Simulation summary

Fe2NF [R-3m, no. 166] by PBEsol (remark: another spin order may be lower) -> net moment 2.87 μB/formula unit
FeAlSi [I4mm, no. 107] by r2SCAN (remark: the magnetic order is undecided) -> net magnetic moment 0.00 μB/formula unit